Computed values

- stannite Cu2HgSnS4: r²SCAN thermal expansion at 300 K (a) 11.3 ppm/K, thermal expansion at 300 K (b) 11.3 ppm/K, thermal expansion at 300 K (c) 6.8 ppm/K
- Ca1 Cu1 Mg14 O16 (Pmmm, No. 47): r2SCAN+U quadrupole coupling size (Cu) 134 MHz, highest NQR line (Cu) 68.9 MHz
- B2 Pd3 (R-3c, No. 167): GGA-PBEsol volume 11.7 Å³/atom
- B1 Ge2 Mn6 (P-62m, No. 189), dilute Zr solute: r²SCAN (remark: it replaces Mn) heat of solution at saturation 0.91 eV, change of volume 6.5 Å³ per solute atom, solute moment -0.4 μB
- Mn6 S4 Se1 Te1 (Cm, No. 8): HSE (remark: not the ground state) calculated band gap 1.37 eV
- Li2HgS2 (I4/mmm): BEEF-vdW lowest optical phonon at the zone centre (negative if imaginary) -81.36 cm⁻¹
- Ag1 Al1 Mg2 Se4 (I-42m, No. 121): r2SCAN and r2SCAN+rVV10 (remark: signs depend on the cell's orientation) ions' part of the Pockels coefficient (r63) 0.22 pm/V, ions' part of the Pockels coefficient (r41) 0.10 pm/V
- As1 B1 Ba1 S4 (Pnma, No. 62), at 300 K: r2SCAN+rVV10 frequency below which heat is carried in 100 nm grains (50%) 46 cm-1, frequency below which heat is carried in 100 nm grains (90%) 118 cm-1
- Ir1 O6 Rb4 (R-3c, No. 167): r²SCAN resistivity times mean free path along worst axis 604 ×10⁻¹⁶ Ω m², spin polarisation of current 100 %
- P2_13 PdGa(100)/Fm-3m TiC(100) interface: r2SCAN+rVV10 work of separation 1.98 J/m², shortest distance across 2.06 Å, contact potential -0.0454 eV
- Ti2NbSn (Fm-3m): PET-OMat-S (machine-learned potential) bulk modulus 131 GPa
- 1L-HfS2/1L-MgAl2S4: HSE06 with r2SCAN's spin-orbit shift calculated lower sheet's gap 3.018 eV, calculated upper sheet's gap 2.007 eV
- As2 Mo2 P1 (Cm, No. 8): optB88-vdW density of states within about 0.4 eV of the Fermi level 0.281 states/eV per atom
- C2 Ti1 V1 (R-3m, No. 166): r²SCAN depth of absorption at 30.4 nm by TDDFT 15.0 nm, depth of absorption at 58.4 nm by TDDFT 5.5 nm, reflectance at 30.4 nm by TDDFT 0.85 %, reflectance at 58.4 nm by TDDFT 26.3 %
- alpha-As2Te3 (C2/m), I on Te's site, site 4i at 0.28 0 0.34: HSE transition level above valence band (+1/-1) 0.49 eV, transition level below conduction band (+1/-1) 0.25 eV
- silver(I) disulfate (P-1, No. 2): r²SCAN distance to the next valence band 0.01 eV
- Sr5Co2F16 (Ccce): r2SCAN+U density 4.20 g/cm³
- Cu1 K1 Sc1 Te3 (Cmcm, No. 63), (130) slab: r²SCAN surface energy 0.32 J/m2
- La2Pd2Ag (P4/mbm): r²SCAN highest phonon energy 18 meV
- Li5CuSb2S8 (P1): PET-OMAD-S (machine-learned potential) transverse speed of sound in a polycrystal 2.154 km/s, elastic Debye temperature 260.6 K
- Ag6 Cl8 Cu1 (P-1, No. 2): r2SCAN+U+rVV10 nearest neighbours (Cu–Cl) 2.28 Å, nearest neighbours (Ag–Cl) 2.56 Å
- HfNb5C4 (C2/m), (11-1) surface: r²SCAN work function 3.37 eV
- scandium sesquiselenide (Immm, No. 71): r²SCAN rms displacement along one axis at 298 K (Sc) 0.092 Å, rms displacement along one axis at 298 K (Se) 0.096 Å
- Ca2PtGa (R3m): r2SCAN+rVV10 states at the Fermi level 0.59 per eV per atom